Simulation summary

Compound; Symmetry; System; Theory; Remark; Highest phonon wavenumber at q = 0 (without LO–TO splitting) [cm^-1]
AgGaCl3Br; No. 1; -1% uniaxial deformation along [100]; hybrid DFT (HSE06); without LO-TO splitting; 361
Zn3Si; Cmmm; -; DFT (PBEsol); without LO-TO splitting; 234
VTa4NbC6; P3m1; -; PET-MAD-S 1.6 (machine-learned potential); without LO-TO splitting; 641
TiSi3C4; No. 160; -; PET-MAD-S 1.6 (machine-learned potential); without LO-TO splitting; 880